{"compound": "GaP", "space_group": "P-6m2", "method": "PET-OMAD-S (machine-learned potential)", "volume of the unit cell [Å³]": 34.20, "number of atoms in the cell": 2}
{"compound": "CaYLi2Pb2", "space_group": "C2/m", "method": "DFT (r2SCAN)", "volume of the conventional unit cell [Å³]": 300.7, "number of formula units Z": 2}
{"compound": "Ge4SSe2Te", "space_group": "P4mm", "method": "PET-MAD-S 1.6 (machine-learned potential)", "unit cell volume [Å³]": 188.2, "number of formula units Z": 1, "volume per atom [Å³]": 23.53}
{"compound": "Th2S3-type Ti2O3", "method": "r2SCAN+rVV10", "cell volume V (20 atoms) [Å³]": 178.6}
{"compound": "Gd3Sb5O12", "space_group": "I-43m", "method": "DFT (r2SCAN)", "unit-cell volume [Å³]": 1290, "number of atoms in the cell": 80, "volume per atom [Å³]": 16.12}
{"compound": "Cs5KCd2O4(NO3)2", "space_group": "P-1", "method": "DFT (r2SCAN)", "unit-cell volume [Å³]": 844.8, "number of formula units Z": 2, "volume per atom [Å³]": 21.12}
{"compound": "wurtzite InAs", "method": "DFT (r2SCAN)", "unit cell volume (4 atoms) [Å³]": 113.6}
{"compound": "RbZn2I5", "space_group": "C2", "method": "AM05", "unit-cell volume (Z = 2) [Å³]": 710.3}
{"compound": "RbKMgH4", "space_group": "I4mm", "method": "DFT (r2SCAN)", "unit cell volume (14 atoms) [Å³]": 231.6, "volume per atom [Å³]": 16.54}
{"compound": "Ga5PAs4", "space_group": "I-4", "method": "hybrid DFT (HSE06)", "unit cell volume [Å³]": 448.0, "number of formula units Z": 2, "volume per atom [Å³]": 22.40}
{"compound": "Ba3RhSe5", "space_group": "C2/m", "method": "DFT (r2SCAN)", "unit cell volume [Å³]": 2763, "number of atoms in the cell": 90}
{"compound": "MgPd2", "space_group": "Pnma", "method": "DFT (r2SCAN)", "cell volume (Z = 4) [Å³]": 183.5, "volume per atom [Å³]": 15.29}
{"compound": "Ca3FeNb2O9", "space_group": "P-3m1", "method": "DFT (PBEsol)", "volume of the unit cell [Å³]": 183.7, "number of formula units Z": 1}
{"compound": "KNaIn2IBr3", "space_group": "Pm", "method": "hybrid DFT (HSE06)", "unit cell volume [Å³]": 293.9, "number of atoms in the cell": 8}
{"compound": "Ca16SmCu31O64", "space_group": "P-1", "method": "r2SCAN+U", "cell volume V [Å³]": 1242, "number of atoms in the cell": 112}
{"compound": "Ti2AlC MAX phase", "space_group": "P63/mmc", "method": "TM", "unit-cell volume [Å³]": 109.8, "number of formula units Z": 2}